First-principles data

CeZrIn6 (P4/mmm) was studied in r²SCAN+rVV10, where its bulk elastic modulus equals 72 GPa.

Within RPBE, sodium manganese trifluoride (NaMnF3) (#62) is found to have a bulk elastic modulus of 52 GPa.

Within r²SCAN, TiAl2BaO6 (#15) is found to have a bulk elastic modulus of 117 GPa.

AgPd2Ba5 (#140) was studied in r²SCAN, where its bulk elastic modulus equals 21 GPa.

Within r²SCAN, SnRh3Mg2 (#164) is found to have a bulk elastic modulus of 154 GPa.

Within r²SCAN+rVV10, Sr3TeSe2 (#71) is found to have a bulk elastic modulus of 42 GPa.

Within r²SCAN, MnCrP2 (#31) is found to have a bulk elastic modulus of 72 GPa.

SnK4Te2Se2 (#62) was studied in r²SCAN+rVV10, where its bulk elastic modulus equals 15 GPa.